Calculated properties

β-Si₃N₄/Si(111) interface with B substituted for Si (1.95×10¹⁴ per cm²) was studied in HSE (remark: another sort of site lies lower; a nearly equal site gives another shift; an idealized interface; this method failed its lab check), where its energy change on moving the impurity from bulk silicon to the interface equals -0.14 eV, its interface segregation energy, referenced to the dopant in bulk β-Si₃N₄ equals -1.97 eV and its dopant partitioning energy, β-Si₃N₄ relative to Si equals 1.83 eV. substitutional Se on the P site at the TiN(001)/InP(001) interface (1.43×10¹⁴ per cm²) was studied in r²SCAN (remark: the reference site may not be converged; a lone dopant may differ; an idealized interface; this method failed its lab check on Si and Ge), where its segregation energy from bulk InP equals -1.31 eV. the Si₀.₇₅Ge₀.₂₅/Si(110) heterojunction with Tl on an interfacial Ge or Si site (0.6×10¹⁴ per cm²) was studied in r²SCAN (remark: the alloy is an ordered stand-in), where its energy change on moving the impurity from bulk silicon to the interface equals -0.09 eV and its segregation energy from bulk Si₀.₇₅Ge₀.₂₅ equals 0.02 eV.